With r2SCAN shifted to the HSE06 gap, we obtain for PrGdAg2O4 [P-3m1] (remark: 4f levels left out) an optical absorption edge at 1 μm⁻¹ (direct transitions only) of 4.39 eV, a theoretical blueshift of the absorption onset from the bandgap of 0.50 eV, an optical absorption edge at 10 μm⁻¹ (direct transitions only) of 4.46 eV, a coefficient of direct absorption for 589 nm light of 0.00 per μm and an ideal solar cell efficiency η (thickness L = 0.5 μm, direct absorption) of 0.0 %.
With r2SCAN+rVV10 shifted to the HSE06 gap, we obtain for As1 Cl5 Fr2 [I4mm, no. 107] an optical absorption edge at 1 μm⁻¹ (direct transitions only) of 4.32 eV, a theoretical blueshift of the absorption onset from the bandgap of 0.24 eV, an optical absorption edge at 10 μm⁻¹ (direct transitions only) of 4.36 eV, a coefficient of direct absorption for 589 nm light of 0.00 per μm and an ideal solar cell efficiency η (thickness L = 0.5 μm, direct absorption) of 0.0 %.